First-principles data

BaLaZn₃In (space group P3m1) was studied in MACE-MPA-0 (machine-learned potential) (remark: without LO-TO splitting), where its maximum zone-center phonon frequency (no LO-TO splitting) equals 150 cm^-1.